DFT results

We ran r²SCAN+rVV10 on RhBaAs2 [Cmcm] and found that its unit cell volume is 360.3 Å³ and its number of atoms in the cell is 16.